r²SCAN run on orthorhombic Na5NiO4 (space group Pmmn, No. 59) finished: net moment = 0.00 μB per formula unit
HSEsol run on tetragonal UCoSn5 (space group P4/mmm, No. 123) (remark: another spin order may be lower) finished: total magnetic moment = 3.55 μB/formula unit
r²SCAN run on Mg2Pd (space group Fd-3m) finished: total spin moment = 0.00 μB per formula unit
r2SCAN+rVV10 run on orthorhombic Ag2Te3 (space group Fdd2, No. 43) finished: total magnetic moment per formula unit = 0.00 μB
revPBE run on tetragonal Sr2CoMnO5 (space group P4/mmm, No. 123) finished: net magnetic moment = 6.07 μB per formula unit
r2SCAN+rVV10 run on monoclinic CsKCuCl4 (space group P2_1/m, No. 11) finished: net moment per formula unit = 0.00 μB
r2SCAN+rVV10 run on Tb3Se2 (space group R-3m) (remark: 4f moments left out) finished: net moment = 1.06 μB per formula unit
r2SCAN+U run on KFeO2 (space group C2/c) finished: total magnetic moment = 0.00 μB per formula unit
revPBE run on perovskite potassium copper fluoride (space group I4/mcm, No. 140) (remark: in its own antiferromagnetic order) finished: net moment = 0.00 μB/formula unit
revTPSS run on Mn3Ga (space group Pm-3m) (remark: other calculations of this phase find no net moment) finished: total spin moment = 5.33 μB/formula unit
GGA-PBE run on LaAu2Ge (space group Cmcm) finished: magnetic moment = 0.00 μB per formula unit
DFT-LDA run on La2TiNiO6 (space group Fm-3m) (remark: another spin order may be lower) finished: magnetic moment per formula unit = 2.00 μB
HSE06+D3 run on orthorhombic LaGaSe2 (space group Cmcm, No. 63) finished: magnetic moment = 0.00 μB/formula unit
r²SCAN run on hexagonal UGaAl (space group P6/mmm, No. 191) finished: total magnetic moment = 0.00 μB/formula unit
HSE06+D3 run on trigonal Ho2O2Se (space group P-3m1, No. 164) (remark: 4f moments left out) finished: magnetic moment = 0.00 μB per formula unit
r²SCAN run on MgGe(BO3)2 (space group R-3) finished: magnetic moment = 0.00 μB/formula unit
r²SCAN run on rhombohedral KErTe2 (space group R-3m, No. 166) (remark: other calculations of this phase find no net moment) finished: magnetic moment per formula unit = 2.87 μB
r²SCAN run on orthorhombic Dy2Hg2Sn (space group Immm, No. 71) (remark: 4f moments left out) finished: total magnetic moment per formula unit = 0.00 μB
r2SCAN+rVV10 run on Mg4Co6PdAs6 (space group Im-3m) finished: net moment = 0.85 μB/formula unit
rev-vdW-DF2 run on NaBBr4 (space group Cmcm) finished: total magnetic moment = 0.00 μB/formula unit
r²SCAN run on Ag6ZnGa (space group P4/mmm) finished: total magnetic moment = 0.00 μB/formula unit
r2SCAN+rVV10 run on orthorhombic FeSbO4 (iron antimonate) (space group Pnc2, No. 30) finished: magnetic moment = 0.00 μB per formula unit
HSE run on monoclinic Ga4SnO8 (space group C2/m, No. 12) finished: total spin moment = 0.00 μB per formula unit
r2SCAN+U run on cubic NaGdCu6O8 (space group Pm-3, No. 200) finished: net magnetic moment = 0.00 μB/formula unit